DFT results

band alignment in G0W0 (on r²SCAN's bands) run on Ba2 Be1 N2 O2 Si1 in Cmc2_1, no. 36, (010) face finished: IP (G0W0, most stable surface) = 2.43 eV, surface electron affinity χ at the G_0W_0 level = -1.99 eV
band alignment in G0W0 (on r²SCAN's bands) run on B2 C2 Mg1 in Pnnm, no. 58, (010) face finished: IP (G0W0, most stable surface) = 3.44 eV, surface electron affinity χ at the G_0W_0 level = 1.08 eV